Computed values

WC(10-10) (P-6m2)/KYS2(0001) (R-3m) by r2SCAN+rVV10 (remark: this method failed a lab check: work of separation) → work of separation per unit area 0.450 J/m²